Computed values

Within r²SCAN+rVV10, rhombohedral Ba₂AuSi (R3m) is found to have a layer thickness between outermost nuclei of 4.18 Å, a layer strain when freed of 0.9 %, a layer spacing in the crystal of 8.81 Å and a shortest contact between layers of 5.19 Å. tetragonal LaAg₂HgSi (I4mm) was studied in optB86b-vdW (remark: doubtful: it includes the strain energy of another functional's geometry), where its formation energy equals -0.33 eV/atom. Within HSE06 hybrid DFT, SnSi3O6 (R3) (on the lattice of SnGe3O6) is found to have a mean electron effective mass of 1.44 m_e. Within r2SCAN meta-GGA, Sr2CoScAsO3 (P4/nmm) is found to have a nearest neighbours (Sc–O) of 1.98 Å, a nearest neighbours (Co–As) of 2.33 Å and a nearest neighbours (Sr–O) of 2.41 Å. orthorhombic WNi₂Si₃ (Pmc2₁) was studied in r2SCAN meta-GGA, where its mean Bader basin volume (W) equals 15.4 Å³, its mean Bader basin volume (Ni) equals 12.2 Å³ and its mean Bader basin volume (Si) equals 12.3 Å³. orthorhombic TaNi (Pmma) was studied in r2SCAN meta-GGA, where its density equals 14.16 g/cm³, its mean distance to the nearest neighbour equals 2.602 Å, its lattice constant a equals 4.411 Å, its lattice constant b equals 2.725 Å, its lattice constant c equals 4.676 Å and its mean distance from Ni to its 12 nearest neighbours equals 2.700 Å. A substitutional tin impurity at the indium site (SnIn) in cubic InAl₃Sb₄ (P-43m) (in the growth regime where the defect forms most readily) was studied in r²SCAN+rVV10 with HSE06 band edges (remark: further charges may be stable), where its formation energy with Fermi level in mid gap equals 0.34 eV. Within r2SCAN meta-GGA, orthorhombic ZnInRhO₄ (Imma) (temp. 600 K) is found to have a cubic forces at classical thermal displacements percent of harmonic of 23, a four phonon percent of heat carrying phonons scattering of 10 and a tunnelling percent of conductivity of 4. RuAl(110)/MgAl₂O₄(001) (spinel structure) was studied in r²SCAN+rVV10 with HSE06 band edges, where its electron barrier equals 3.11 eV. the tetragonal TiRhCu(110) surface (I4mm) (film 6.7 angstroms in thickness) was studied in vdW-DF3-opt2, where its work function equals 4.78 eV. Within r²SCAN+rVV10, triclinic C₁₅H₁₂Br₂O₃ (P-1) is found to have an electron mass (along [1−10]) of 20 m_e. Within r2SCAN meta-GGA, the (401) surface of Li4Sc3Zr7Co8Cu3Sn6Sb4 (Cm) (no spin) (remark: may be polar) is found to have a surface energy of 1.60 J/m2. Within r²SCAN + spin-orbit coupling, tetragonal MnAuZn (I4mm) is found to have an orbital moments (spins along c, Au) of 0.022 μB, an orbital moments (spins along c, Zn) of -0.001 μB, an orbital moments (spins along b, Au) of 0.038 μB and an orbital moments (spins along b, Zn) of -0.002 μB. Within r2SCAN meta-GGA, Rb2CaP2O6 (R-3m) (at 300 K) is found to have a lattice thermal conductivity (a) of 2.5 W/(m K), a lattice thermal conductivity (b) of 2.5 W/(m K) and a lattice thermal conductivity (c) of 1.9 W/(m K). Within r²SCAN+rVV10, tetragonal Ag₂MgSiTe₄ (I-42m) is found to have a vibrational free energy (50 K) of 24 meV/atom, a vibrational free energy (100 K) of 16 meV/atom, a vibrational free energy (200 K) of -12 meV/atom, a vibrational free energy (298 K) of -51 meV/atom, a vibrational free energy (600 K) of -214 meV/atom and a vibrational free energy (1000 K) of -490 meV/atom. rhombohedral ZnGa₂S₄ (zinc gallium sulfide) (R-3m) was studied in r²SCAN+rVV10, where its calculated band gap equals 1.55 eV. Within r²SCAN + spin-orbit coupling, monoclinic barium bismuth oxide (C2/m) is found to have a valence spin splitting of 0.00 meV, a valence spin splitting coefficient α of 0.00 eV Å, a conduction spin splitting of 0.00 meV and a conduction spin splitting coefficient α of 0.00 eV Å. Within optB88-vdW, orthorhombic Pt₂PdAl (Fmmm) is found to have a density of states within about 0.4 eV of the Fermi level of 0.554 states/eV per atom. the cubic Sr₃Nb₄O₁₂(211) surface (Im-3) (top layer 2 O (out of 3 O), then SrNb₂O (out of SrNb₂O₂) and 3 O) was studied in r2SCAN meta-GGA, where its work function equals 3.79 eV. amorphous 73.4SiO₂·14.6Al₂O₃·12Sc₂O₃ was studied in r2SCAN meta-GGA (remark: a learned potential made the glass), where its formation energy equals -3.083 eV/atom. Ag2BiAsS4 (Imma) was studied in r2SCAN meta-GGA, where its hole mass (along c) equals 0.16 m_e, its hole mass (along a) equals 0.96 m_e and its hole mass (along b) equals 1.1 m_e. cubic Sc₂MgHg (Fm-3m) was studied in r2SCAN meta-GGA, where its calculated band gap equals 0.00 eV. Within r²SCAN+rVV10 with HSE06 band edges, a substitutional tin impurity at the indium site (SnIn) in tetragonal AgCuInGaTe₄ (I-4) is found to have an emission width at 300 K (hole capture at charge 0) of 0.21 eV. Within GGA-PBEsol, zinc blende cadmium(II) selenide (F-43m) (-1% (110) biaxial strain) (remark: without LO-TO splitting) is found to have a highest zone-center phonon frequency of 170 cm-1. As measured, unstrained CdSe (zincblende, F-43m) has a zone-centre TO phonon of 169 cm⁻¹ (300 K). Within r²SCAN+rVV10, triclinic BaAg₂SnTeSe₃ (P1) is found to have a formation energy of -0.80 eV/atom. CsAgMnTe3 (P21/m) was studied in r²SCAN+rVV10, where its electrons per atom (filled shells, Te 5s) equals 1.9, its band centre from the Fermi level (filled shells, Te 5s) equals -11.21 eV, its electrons per atom (filled shells, Te 5p) equals 4.7 and its band centre from the Fermi level (filled shells, Te 5p) equals -2.62 eV. Within r2SCAN meta-GGA, WCoP (P-62m) is found to have a unscreened plasma energy of free electrons of 2.35 eV, a least unscreened plasma energy over polarisations of 2.27 eV, a sunlight absorbed by an opaque piece of 46 %, a daylight through a 10 nm film of 21 %, a width of hyperbolic range of 0.00 eV and a mean interband ε2 from 800 to 2500 nm of 36. Within EAM (force field), monoclinic Pt₂NiAgTi₈ (P2/m) is found to have a lowest optical phonon at the zone centre (negative if imaginary) of 51.00 cm⁻¹. A substitutional chlorine impurity at the oxygen site (ClO) in monoclinic InGa₃O₆ (Cm) (Wyckoff 2a (0.31, 0, 0.41), at the chemical potential limit that most favors the defect) was studied in r²SCAN with HSE06 band edges (remark: further charges may be stable; The perfect crystal gains by a distortion that a defect or a carrier set off in another calculation, so it is probably unstable at 0 K, and these numbers are for the undistorted form), where its formation energy with Fermi level at valence band top (charge +1) equals -1.33 eV and its formation energy with Fermi level at valence band top (charge 0) equals 2.00 eV. Within r2SCAN meta-GGA, CrPt6Ag (P4/mmm) is found to have an electrons per atom (filled shells, Cr 3d) of 4.9, a band centre from the Fermi level (filled shells, Cr 3d) of -2.29 eV, an electrons per atom (filled shells, Pt 5d) of 9.0, a band centre from the Fermi level (filled shells, Pt 5d) of -3.38 eV, an electrons per atom (filled shells, Ag 4d) of 9.8 and a band centre from the Fermi level (filled shells, Ag 4d) of -4.46 eV. Within r2SCAN meta-GGA, orthorhombic Mg₂Au₂Zn (Immm) is found to have an interband ε2 (0.5 eV) of 75, an interband ε2 (0.75 eV) of 37, an interband ε2 (1 eV) of 16, an interband ε2 (1.25 eV) of 9.1, an interband ε2 (1.5 eV) of 6.8 and an interband ε2 (2 eV) of 15. Within MS2, cubic CaRuPdIn (F-43m) (remark: doubtful: it includes the strain energy of another functional's geometry) is found to have a formation energy of -0.14 eV/atom.